CaZnP in C2/m
functional: r2SCAN
P rms vibrational amplitude per axis at 0 K: 5.1 pm
P rms vibrational amplitude per axis at room temperature: 9.0 pm
Ca rms vibrational amplitude per axis at 0 K: 5.2 pm
Ca rms vibrational amplitude per axis at room temperature: 9.7 pm
Zn rms vibrational amplitude per axis at 0 K: 4.7 pm
Zn rms vibrational amplitude per axis at room temperature: 9.8 pm

Tm2CrS4 in Pca21
functional: r2SCAN shifted to the HSE06 gap
remark: 4f levels left out
theoretical E_onset − E_g: 0.29 eV
direct absorption edge (α = 10 μm⁻¹): 1.73 eV
direct absorption coefficient at 589 nm: 21 per μm
ideal solar conversion efficiency of a 0.5 micron thick PV cell without phonon-assisted absorption: 26.3 %

BaP2 in C2/m
functional: r2SCAN+rVV10 shifted to the HSE06 gap
refractive index n (λ → ∞): 3.55
electronic contribution to the dielectric constant: 12.6
index of refraction at 589 nm: 2.07
zero-frequency electronic birefringence Δn(0): 2.415
Δn at 589 nm: 1.125
direct absorption edge (α = 1 μm⁻¹): 0.58 eV

HgCdS2 in Pmn21
functional: r2SCAN + spin-orbit coupling
remark: The undoped crystal's own electrons and holes change the coefficient by 10 μV/K or more up to 10¹⁸ per cm³ at 600 K and up to 10¹⁹ at 900 K, and the second set's often at heavier doping and lower temperature too. Those values, of which some even have their sign reversed, hang on the gap, and on giving electrons and holes the same relaxation time. r2SCAN usually makes a gap too narrow. HSE06 gives these bands a gap of 1.25 eV
intrinsic a-axis thermopower at 600 K: -410 μV/K
intrinsic a-axis thermopower at 900 K: -272 μV/K
Seebeck coefficient S_b of the undoped material at 600 K: -452 μV/K
Seebeck coefficient S_b of the undoped material at 900 K: -300 μV/K
undoped c-axis Seebeck coefficient at 600 K: -461 μV/K
undoped c-axis Seebeck coefficient at 900 K: -295 μV/K

Ba3Sr3Ge4 in Amm2
functional: r2SCAN
average Bader volume of Ba: 31.9 Å3
average Bader volume of Sr: 26.9 Å3
average Bader volume of Ge: 41.2 Å3

Zr2MnSi2 in C2/m
functional: r2SCAN
max. atomic-sphere spin moment m_s: 2.89 μ_B

Pd(111) bonded to MgAl2O4(001)
functional: r2SCAN+rVV10
interlayer distance at the interface: 2.41 Å

tetragonal PbTeO3
functional: r2SCAN
lead phonon band centre: 76 cm^-1
tellurium phonon band centre: 180 cm^-1
oxygen phonon band centre: 372 cm^-1

LiMoOsGa in F-43m, in the unit cell of LiMoOsAl
functional: PET-MAD-S 1.6 (machine-learned potential)
lowest zone-center optical phonon frequency (negative if imaginary): 176.7 cm^-1

AcAgOSe in P4/nmm, biaxially strained by +0.5% in the (110) plane
functional: LDA
energy difference ΔE with respect to the unstrained lattice: 0.343 meV atom⁻¹
mean biaxial stress (tension positive): 0.649 GPa

BaRh2Cu in R-3m
functional: r2SCAN+D3(BJ)
mean density of states in a window of roughly ±0.2 eV centred on E_F: 0.904 states/eV per atom
mean magnitude of the group velocity on the Fermi surface: 2.059 10⁵ m/s

Mg2ScNbO6 in R3, at 300 K
functional: r2SCAN
lattice thermal conductivity κ_L in the a direction: 8.7 W/m-K
κ_L along b: 8.7 W/m-K
lattice thermal conductivity along [001]: 8.9 W/m-K

PdSe2O5 in C2/c, lithium interstitial defect
functional: r2SCAN+rVV10 with HSE06 band edges
remark: further charges may be stable
full width at half maximum of the emission band at room temperature for hole capture at charge 0: 0.50 eV

Ni9Pt2Cu in P4/mmm
functional: r2SCAN
size of the spin moment per platinum atom with spin-orbit interaction included: 0.37 μ_B
net spin magnetisation including spin-orbit coupling: 7.51 μB per formula unit

Ca2Ir4ZnP3 in P-4m2, neutral vacancy on the iridium sublattice (site 3 of 3), 30-atom supercell, referenced to the pure elements
functional: SG4
remark: doubtful: it includes the strain energy of another functional's geometry
defect formation energy: 0.04 eV

CsPbBr3 in P4/mbm, mobile holes (h⁺)
functional: HSE06 + spin-orbit coupling
peak relaxation-time-normalized power factor at 900 K with S at least 100 μV K⁻¹ in absolute value: 9.3 ×10¹⁰ W/(m K² s)